Computed values

thortveitite-type magnesium pyroarsenate was studied in r2SCAN+rVV10, where its volume of the unit cell equals 257.4 Å³ and its number of formula units Z equals 2.
AlBe$_8$CoCu$_2$ (No. 160) was studied in r2SCAN, where its volume of the unit cell (hexagonal axes, Z = 3) equals 317.9 Å³ and its volume per atom equals 8.830 Å³.